rev-vdW-DF2 gives a Cs substitutional on Ba in BaSn2Ge2 in I4/mmm (1 out of 5) a density of states within about 0.4 eV of the Fermi level of 0.383 states/eV per atom.
GAM predicts that Pt substituting for Cu in Sc4AgCu in P4/mmm (1 in 4) has a density of states within about 0.4 eV of the Fermi level of 1.462 states/eV per atom, a net spin moment of the cell of 0.022 μB and a largest spin moment on one atom of 0.010 μB.
vdW-DF3-opt1 gives an In substitutional on Cu in Ca2CuO3 in Immm (1 out of 5) a density of states within about 0.4 eV of the Fermi level of 0.167 states/eV per atom.
MGGAC predicts that a neutral missing Mn atom in Mn2Al5 in R-3m (28-atom simulation cell) has a density of states within about 0.4 eV of the Fermi level of 0.354 states/eV per atom.
r²SCAN+D3(BJ) gives C10H4Sb2S2 in P2_1/c a density of states within about 0.4 eV of the Fermi level of 0.084 states/eV per atom.
PBEsol predicts that Ca2In in Pnma (-1% biaxial strain in the (001) plane) has a density of states within about 0.4 eV of the Fermi level of 0.789 states/eV per atom, an energy relative to the unstrained cell of 1.605 meV/atom and a mean in-plane stress, positive in tension of -0.649 GPa.
r²SCAN-L gives a neutral missing Cr atom in TiCrN in P4/nmm (24-atom simulation cell) (remark: doubtful) a density of states within about 0.4 eV of the Fermi level of 0.480 states/eV per atom, a spin polarisation near the Fermi level of -3.01 %, a net spin moment of the cell of 2.045 μB and a largest spin moment on one atom of 1.742 μB.
r2SCAN predicts that a Zn substitutional on Au in Sc3CoAu2 in P4/mmm (doped with 5.56% zinc) has a density of states within about 0.4 eV of the Fermi level of 0.589 states/eV per atom, a spin polarisation near the Fermi level of 13.82 % and a largest spin moment on one atom of 1.426 μB.
PBEsol predicts that ordered AgIn0.25Ga0.75Sb in Pm has a density of states within about 0.4 eV of the Fermi level of 0.412 states/eV per atom.
N12 gives ordered Ga2.5Al0.5P2Bi in Pmm2 (using the Ga5AlP4Sb2 cell parameters) a density of states within about 0.4 eV of the Fermi level of 0.060 states/eV per atom.
PBEsol gives ordered In2CS0.5Te0.25Se0.25 in Imm2 a density of states within about 0.4 eV of the Fermi level of 0.255 states/eV per atom.
HSE06 predicts that neutral Nb on the Ru site in NbRuPt2 in P4/mmm (32-atom simulation cell) has a density of states within about 0.4 eV of the Fermi level of 0.487 states/eV per atom.
r²SCAN+SOC gives Y9ZrIn6 in P1 (large pair separation) a density of states within about 0.4 eV of the Fermi level of 0.850 states/eV per atom.
HSE06 predicts that Sr9Cd4Bi9 in Pbam (biaxially strained by +2% in the (010) plane, cell otherwise fixed) has a density of states within about 0.4 eV of the Fermi level of 0.255 states/eV per atom, an energy relative to the unstrained cell of 6.517 meV/atom and a mean in-plane stress, positive in tension of 1.405 GPa.
HSE06 gives tetragonal FeSi2 a density of states within about 0.4 eV of the Fermi level of 0.265 states/eV per atom.
r2SCAN gives Ag substituting for Mg (4-fold site) in Mg9Si5 in P63/m (1 in 18) a density of states within about 0.4 eV of the Fermi level of 0.206 states/eV per atom.
PBEsol gives Pt2Cu3Zn3 in Pmmm a density of states within about 0.4 eV of the Fermi level of 0.290 states/eV per atom.
r2SCAN gives a neutral Zr vacancy in Zr4AuGa in P4/mcc (24-atom cell) a density of states within about 0.4 eV of the Fermi level of 1.034 states/eV per atom.
r2SCAN predicts that Ni substituting for As in SrFe2NAs in Cmcm (1 in 6) has a density of states within about 0.4 eV of the Fermi level of 0.558 states/eV per atom, a spin polarisation near the Fermi level of -24.27 %, a net spin moment of the cell of 39 μB and a largest spin moment on one atom of 2.973 μB.
r²SCAN+SOC predicts that neutral Pt on the vanadium site (site 2 of 5) in V12Pt3As in Pmmm (32-atom simulation cell) has a density of states within about 0.4 eV of the Fermi level of 0.969 states/eV per atom.
PBEsol predicts that RhCuSe4 in P2/m has a density of states within about 0.4 eV of the Fermi level of 0.303 states/eV per atom.
r2SCAN gives TaRuCoGa in P-42m a density of states within about 0.4 eV of the Fermi level of 0.264 states/eV per atom, a spin polarisation near the Fermi level of 89.19 % and a largest spin moment on one atom of 1.196 μB.
r²SCAN+D3(BJ)-ATM predicts that La3Y3Bi3TeSe2 in Cm has a density of states within about 0.4 eV of the Fermi level of 0.449 states/eV per atom and an energy of mixing from LaYBiTe and LaYBiSe in the R3m structure of 7.935 meV/atom.
LDA gives RuCo7Ni4 in P3m1 a density of states within about 0.4 eV of the Fermi level of 1.169 states/eV per atom, a spin polarisation near the Fermi level of -40.87 % and a largest spin moment on one atom of 1.667 μB.